{"compound": "ilmenite-type ZnGeO3", "space_group": "R-3", "system": "Zn vacancy, in the growth that favours it most", "method": "r²SCAN with HSE06 band edges", "remark": "further charges may be stable", "formation energy (charge +2, Fermi level at VBM) [eV]": 1.76, "formation energy (charge +1, Fermi level at VBM) [eV]": 3.36, "formation energy (charge 0, Fermi level at VBM) [eV]": 4.66, "formation energy (charge -1, Fermi level at VBM) [eV]": 5.42, "formation energy (charge -2, Fermi level at VBM) [eV]": 6.96}
{"compound": "BeZnSi2As4", "space_group": "I-4", "system": "Si vacancy, site 2b at 0 0 0.5, in the growth that favours it most", "method": "r²SCAN with HSE06 band edges", "remark": "further charges may be stable", "formation energy (charge +2, Fermi level at VBM) [eV]": 1.72, "formation energy (charge +1, Fermi level at VBM) [eV]": 1.83, "formation energy (charge 0, Fermi level at VBM) [eV]": 2.13, "formation energy (charge -1, Fermi level at VBM) [eV]": 3.74, "formation energy (charge -2, Fermi level at VBM) [eV]": 4.70, "formation energy (charge -3, Fermi level at VBM) [eV]": 6.05}
{"compound": "Al₂CS", "space_group": "P-4m2, no. 115", "system": "B-on-C substitution, defect formation energy minimized over growth conditions", "method": "r²SCAN with HSE06 band edges", "remark": "further charges may be stable", "formation energy (charge 0, Fermi level at VBM) [eV]": 1.81, "formation energy (charge -1, Fermi level at VBM) [eV]": 3.49}
{"compound": "PbFCl-type NdSF", "system": "vacancy on the Nd sublattice, defect formation energy minimized over growth conditions", "method": "r²SCAN with HSE06 band edges", "remark": "further charges may be stable", "formation energy (charge +1, Fermi level at VBM) [eV]": 1.90, "formation energy (charge -1, Fermi level at VBM) [eV]": 3.95, "formation energy (charge -2, Fermi level at VBM) [eV]": 5.13, "formation energy (charge -3, Fermi level at VBM) [eV]": 6.37}
{"compound": "Rb2CuTaSe4", "space_group": "Fddd", "system": "interstitial Se, in the growth that favours it most", "method": "r²SCAN+rVV10 with HSE06 band edges", "formation energy (charge +2, Fermi level at VBM) [eV]": 0.81, "formation energy (charge +1, Fermi level at VBM) [eV]": 0.68, "formation energy (charge 0, Fermi level at VBM) [eV]": 1.01, "formation energy (charge -1, Fermi level at VBM) [eV]": 3.34, "formation energy (charge -2, Fermi level at VBM) [eV]": 6.20}
{"compound": "La2Ag2O2TeSe", "space_group": "P4mm", "system": "F on Se's site, in the growth that favours it most", "method": "r²SCAN with HSE06 band edges", "formation energy (charge +1, Fermi level at VBM) [eV]": 1.42, "formation energy (charge 0, Fermi level at VBM) [eV]": 2.31, "formation energy (charge -1, Fermi level at VBM) [eV]": 3.21}
{"compound": "InAsSe₃", "space_group": "C2/m, no. 12", "system": "Sn-on-As substitution, defect formation energy minimized over growth conditions", "method": "r²SCAN+rVV10 with HSE06 band edges", "remark": "further charges may be stable", "formation energy (charge +1, Fermi level at VBM) [eV]": 0.13, "formation energy (charge 0, Fermi level at VBM) [eV]": 0.56, "formation energy (charge -1, Fermi level at VBM) [eV]": 0.95}
{"compound": "Cd₄Te₃Se", "space_group": "Pmm2, no. 25", "system": "F-on-Se substitution, defect formation energy minimized over growth conditions", "method": "r²SCAN+rVV10 with HSE06 band edges", "formation energy (charge +1, Fermi level at VBM) [eV]": 0.32, "formation energy (charge 0, Fermi level at VBM) [eV]": 1.66, "formation energy (charge -1, Fermi level at VBM) [eV]": 2.48}
{"compound": "YF3", "space_group": "P63/m", "system": "Ca on Y's site, in the growth that favours it most", "method": "r²SCAN with HSE06 band edges", "remark": "further charges may be stable", "formation energy (charge 0, Fermi level at VBM) [eV]": 1.04, "formation energy (charge -1, Fermi level at VBM) [eV]": 3.57}
{"compound": "Sb2Se3", "space_group": "C2/m", "system": "Br on Se's site, site 4i at 0.47 0 0.71, in the growth that favours it most", "method": "r²SCAN+rVV10 with HSE06 band edges", "formation energy (charge +1, Fermi level at VBM) [eV]": -0.13, "formation energy (charge 0, Fermi level at VBM) [eV]": 0.70, "formation energy (charge -1, Fermi level at VBM) [eV]": 1.91}
{"compound": "CaMgGe2O6", "space_group": "C2/c", "system": "Li on Mg's site, in the growth that favours it most", "method": "r²SCAN with HSE06 band edges", "formation energy (charge +3, Fermi level at VBM) [eV]": 0.36, "formation energy (charge 0, Fermi level at VBM) [eV]": 2.03, "formation energy (charge -1, Fermi level at VBM) [eV]": 3.55}
{"compound": "BaZnP2O7", "space_group": "P-1", "system": "interstitial Zn, in the growth that favours it most", "method": "r²SCAN with HSE06 band edges", "remark": "further charges may be stable", "formation energy (charge +2, Fermi level at VBM) [eV]": -4.01, "formation energy (charge 0, Fermi level at VBM) [eV]": 3.77}
{"compound": "Cd₄Te₂SeS", "space_group": "I-42m, no. 121", "system": "Li-on-Cd substitution, defect formation energy minimized over growth conditions", "method": "r²SCAN+rVV10 with HSE06 band edges", "formation energy (charge 0, Fermi level at VBM) [eV]": 1.13, "formation energy (charge -1, Fermi level at VBM) [eV]": 1.20}
{"compound": "zincblende magnesium sulphide", "system": "Li-on-Mg substitution, defect formation energy minimized over growth conditions", "method": "r²SCAN with HSE06 band edges", "formation energy (charge +1, Fermi level at VBM) [eV]": 0.93, "formation energy (charge 0, Fermi level at VBM) [eV]": 1.15, "formation energy (charge -1, Fermi level at VBM) [eV]": 2.63}
{"compound": "Sr₂Bi₂O₅", "space_group": "P2₁/m, no. 11", "system": "Pb-on-Bi substitution, Wyckoff site 2e at 0.62, 0.25, 0.04, growth conditions giving the lowest defect formation energy", "method": "r²SCAN with HSE06 band edges", "remark": "further charges may be stable", "formation energy (charge 0, Fermi level at VBM) [eV]": 0.67, "formation energy (charge -1, Fermi level at VBM) [eV]": 2.09}
{"compound": "ZnBeTe₂", "space_group": "Pmn2₁, no. 31", "system": "Li-on-Be substitution, defect formation energy minimized over growth conditions", "method": "r²SCAN+rVV10 with HSE06 band edges", "formation energy (charge 0, Fermi level at VBM) [eV]": 0.77, "formation energy (charge -1, Fermi level at VBM) [eV]": 0.83}
{"compound": "Mg2In2Se5", "space_group": "P-3m1", "system": "Mg vacancy, in the growth that favours it most", "method": "r²SCAN+rVV10 with HSE06 band edges", "formation energy (charge -2, Fermi level at VBM) [eV]": 3.47}
{"compound": "AgZn₂GaO₄", "space_group": "I-42m, no. 121", "system": "F-on-O substitution, in equilibrium with the host's decomposition products", "method": "r²SCAN with HSE06 band edges", "formation energy (charge +1, Fermi level at VBM) [eV]": -0.34, "formation energy (charge 0, Fermi level at VBM) [eV]": 1.28}
{"compound": "scheelite-type barium molybdate", "space_group": "I4₁/a, no. 88", "system": "N-on-O substitution, defect formation energy minimized over growth conditions", "method": "r²SCAN with HSE06 band edges", "formation energy (charge +3, Fermi level at VBM) [eV]": -2.55, "formation energy (charge +2, Fermi level at VBM) [eV]": -1.37, "formation energy (charge 0, Fermi level at VBM) [eV]": 2.75, "formation energy (charge -1, Fermi level at VBM) [eV]": 5.30}
{"compound": "Cd3BeTe4", "space_group": "P-43m", "system": "In on Cd's site, in the growth that favours it most", "method": "r²SCAN+rVV10 with HSE06 band edges", "formation energy (charge +1, Fermi level at VBM) [eV]": -0.81, "formation energy (charge -1, Fermi level at VBM) [eV]": 2.78}
{"compound": "magnesium tin nitride", "space_group": "Pna2₁, no. 33", "system": "Al-on-Mg substitution, in equilibrium with the host's decomposition products", "method": "r²SCAN with HSE06 band edges", "formation energy (charge +1, Fermi level at VBM) [eV]": -1.24, "formation energy (charge 0, Fermi level at VBM) [eV]": 1.01}
{"compound": "Aurivillius-phase Bi₂W₂O₉", "space_group": "Pbcn, no. 60", "system": "vacancy on the O sublattice, Wyckoff 8d, x = 0.25, y = 0.01, z = 0.41, optimal growth conditions for forming this defect", "method": "r²SCAN with HSE06 band edges", "remark": "further charges may be stable", "formation energy (charge +2, Fermi level at VBM) [eV]": -4.08, "formation energy (charge +1, Fermi level at VBM) [eV]": -1.04, "formation energy (charge 0, Fermi level at VBM) [eV]": 1.53}
{"compound": "Cu₂GaBS₄", "space_group": "I-4, no. 82", "system": "Cr-on-Cu substitution, 2a position (0, 0, 0), optimal growth conditions for forming this defect", "method": "r²SCAN with HSE06 band edges", "formation energy (charge +2, Fermi level at VBM) [eV]": 0.99, "formation energy (charge +1, Fermi level at VBM) [eV]": 1.23, "formation energy (charge 0, Fermi level at VBM) [eV]": 2.25, "formation energy (charge -1, Fermi level at VBM) [eV]": 4.64, "formation energy (charge -2, Fermi level at VBM) [eV]": 7.26, "formation energy (charge -3, Fermi level at VBM) [eV]": 10.47}
{"compound": "CdPdF₆", "space_group": "R-3, no. 148", "system": "Cd-on-Pd antisite defect, defect formation energy minimized over growth conditions", "method": "r²SCAN with HSE06 band edges", "formation energy (charge -2, Fermi level at VBM) [eV]": 8.49}
{"compound": "Mg₆SnO₈", "space_group": "Fm-3m, no. 225", "system": "Ho-on-Mg substitution, defect formation energy minimized over growth conditions", "method": "r²SCAN with HSE06 band edges", "remark": "further charges may be stable; The perfect crystal gains by a distortion that a defect or a carrier set off in another calculation, so it is probably unstable at 0 K, and these numbers are for the undistorted form", "formation energy (charge +1, Fermi level at VBM) [eV]": -1.62, "formation energy (charge -1, Fermi level at VBM) [eV]": 10.00}
{"compound": "Li₅TaO₅", "space_group": "C2/m, no. 12", "system": "Tm-on-Li substitution, most favourable growth environment for this defect, position 4i, (x, y, z) = (0.29, 0, 0.15)", "method": "r²SCAN with HSE06 band edges", "remark": "further charges may be stable", "formation energy (charge +2, Fermi level at VBM) [eV]": -6.07, "formation energy (charge +1, Fermi level at VBM) [eV]": -1.69, "formation energy (charge 0, Fermi level at VBM) [eV]": 3.56}
{"compound": "chalcopyrite MgSnAs₂", "space_group": "I-42d, no. 122", "system": "Sb-on-Sn substitution, defect formation energy minimized over growth conditions", "method": "r²SCAN+rVV10 with HSE06 band edges", "formation energy (charge +1, Fermi level at VBM) [eV]": 0.01, "formation energy (charge 0, Fermi level at VBM) [eV]": 1.13, "formation energy (charge -1, Fermi level at VBM) [eV]": 2.65}
{"compound": "Al₆C₃N₂", "space_group": "R-3m, no. 166", "system": "O-on-N substitution, defect formation energy minimized over growth conditions", "method": "r²SCAN with HSE06 band edges", "remark": "further charges may be stable", "formation energy (charge +1, Fermi level at VBM) [eV]": 0.23}
{"compound": "Cu₂HgSiTe₂Se₂", "space_group": "C2, no. 5", "system": "Li-on-Hg substitution, defect formation energy minimized over growth conditions", "method": "r²SCAN+rVV10 with HSE06 band edges", "formation energy (charge 0, Fermi level at VBM) [eV]": 0.49, "formation energy (charge -1, Fermi level at VBM) [eV]": 0.51}
{"compound": "Ag₂PdO₂", "space_group": "Immm, no. 71", "system": "vacancy on the O sublattice, in equilibrium with the host's decomposition products", "method": "r²SCAN with HSE06 band edges", "remark": "The perfect crystal gains by a distortion that a defect or a carrier set off in another calculation, so it is probably unstable at 0 K, and these numbers are for the undistorted form", "formation energy (charge 0, Fermi level at VBM) [eV]": 0.74, "formation energy (charge -1, Fermi level at VBM) [eV]": 1.94, "formation energy (charge -2, Fermi level at VBM) [eV]": 3.34}
{"compound": "AgMgAsO₄", "space_group": "I-4, no. 82", "system": "N-on-O substitution, in equilibrium with the host's decomposition products", "method": "r²SCAN with HSE06 band edges", "remark": "further charges may be stable", "formation energy (charge 0, Fermi level at VBM) [eV]": 4.32, "formation energy (charge -1, Fermi level at VBM) [eV]": 6.65}
{"compound": "Y(SeO₃)F", "space_group": "P2₁/m, no. 11", "system": "vacancy on the O sublattice, Wyckoff site 2e at 0.08, 0.25, 0.48, growth conditions giving the lowest defect formation energy", "method": "r²SCAN with HSE06 band edges", "remark": "further charges may be stable", "formation energy (charge +2, Fermi level at VBM) [eV]": -1.80, "formation energy (charge +1, Fermi level at VBM) [eV]": -0.46, "formation energy (charge 0, Fermi level at VBM) [eV]": 1.61}